DFT results

1. cubic CuInPdRh (space group F-43m, cubic): r2SCAN absorption cross section per unit volume of a small sphere in water from 400 to 700 nm 19 μm²/μm³, absorption cross section per unit volume of a small sphere in water from 700 to 1350 nm 5.7 μm²/μm³
2. orthorhombic AlPd<sub>3</sub>Zn<sub>2</sub>Zr<sub>3</sub> (space group Amm2, orthorhombic): r2SCAN absorption cross section per unit volume of a small sphere in water from 400 to 700 nm 15 μm²/μm³, absorption cross section per unit volume of a small sphere in water from 700 to 1350 nm 4.6 μm²/μm³
3. tetragonal Ge<sub>4</sub>La<sub>2</sub>Pt<sub>3</sub>Ti (space group P-4m2, tetragonal): r2SCAN absorption cross section per unit volume of a small sphere in water from 400 to 700 nm 17 μm²/μm³, absorption cross section per unit volume of a small sphere in water from 700 to 1350 nm 5.2 μm²/μm³
4. orthorhombic Ba<sub>2</sub>Ga<sub>2</sub>Sr (space group Immm, orthorhombic): r2SCAN absorption cross section per unit volume of a small sphere in water from 400 to 700 nm 23 μm²/μm³, absorption cross section per unit volume of a small sphere in water from 700 to 1350 nm 5.4 μm²/μm³
5. rhombohedral CaPd<sub>8</sub>PtSr<sub>2</sub> (space group R-3m, rhombohedral): r2SCAN absorption cross section per unit volume of a small sphere in water from 400 to 700 nm 20 μm²/μm³, absorption cross section per unit volume of a small sphere in water from 700 to 1350 nm 5.0 μm²/μm³
6. monoclinic AgBr<sub>2</sub>F<sub>4</sub>Pt (space group C2/m, monoclinic): r2SCAN absorption cross section per unit volume of a small sphere in water from 400 to 700 nm 15 μm²/μm³, absorption cross section per unit volume of a small sphere in water from 700 to 1350 nm 11 μm²/μm³
7. Sc2Cd2C (space group R-3m): r2SCAN absorption cross section per unit volume of a small sphere in water from 400 to 700 nm 18 μm²/μm³, absorption cross section per unit volume of a small sphere in water from 700 to 1350 nm 4.5 μm²/μm³
8. Y6As2TeSe3 (space group C2/m): r2SCAN+rVV10 absorption cross section per unit volume of a small sphere in water from 400 to 700 nm 16 μm²/μm³, absorption cross section per unit volume of a small sphere in water from 700 to 1350 nm 24 μm²/μm³
9. rhombohedral Ge<sub>2</sub>PtSr (space group R-3m, rhombohedral): r2SCAN absorption cross section per unit volume of a small sphere in water from 400 to 700 nm 20 μm²/μm³, absorption cross section per unit volume of a small sphere in water from 700 to 1350 nm 7.9 μm²/μm³
10. orthorhombic La<sub>2</sub>Rh<sub>2</sub>Sb (space group Immm, orthorhombic): r2SCAN absorption cross section per unit volume of a small sphere in water from 400 to 700 nm 12 μm²/μm³, absorption cross section per unit volume of a small sphere in water from 700 to 1350 nm 5.8 μm²/μm³
11. Ni9AlSi2 (space group P4/mmm): r2SCAN absorption cross section per unit volume of a small sphere in water from 400 to 700 nm 16 μm²/μm³, absorption cross section per unit volume of a small sphere in water from 700 to 1350 nm 2.5 μm²/μm³
12. tetragonal SnTeY<sub>2</sub> (space group P4/mmm, tetragonal): r2SCAN+rVV10 absorption cross section per unit volume of a small sphere in water from 400 to 700 nm 16 μm²/μm³, absorption cross section per unit volume of a small sphere in water from 700 to 1350 nm 9.3 μm²/μm³